Task: estimate the PET-OMat (a learned potential that was trained on PBE), at its own relaxed structure and not DFT's result for dolerophanite (Cu2O(SO4)).
Answer: unit cell volume (32 atoms) 399.0 Å³

Task: estimate the PBE+D3(BJ) result for WSTe (Pm).
Answer: unit cell volume 125.4 Å³ and number of formula units Z 2

Q: What does rigid-ion Morse (force field) give for CaAl2Ge2O8 (P-3)?
A: The cell volume V is 173.6 Å³ and the number of atoms in the cell is 13.

Task: estimate the r2SCAN+U result for CoAlO3 (P21/c).
Answer: volume of the conventional unit cell 170.0 Å³, number of atoms in the cell 20 and volume per atom 8.500 Å³

Q: What does GGA-PBE give for NaCl-type SrO?
A: The volume of the conventional unit cell is 140.2 Å³, the number of formula units Z is 4 and the volume per atom is 17.52 Å³.

Q: What does GGA-PBEsol give for H4PF (P-43m)?
A: The volume of the conventional unit cell (6 atoms) is 50.58 Å³ and the volume per atom is 8.430 Å³.

Task: estimate the r²SCAN result for AgCu2InS4 (I-42m).
Answer: cell volume V (Z = 2) 328.7 Å³

Task: estimate the SevenNet-l3i5 (machine-learned potential) result for ordered LiTa0.5Nb0.5O3 (Pmm2).
Answer: unit cell volume (10 atoms) 129.4 Å³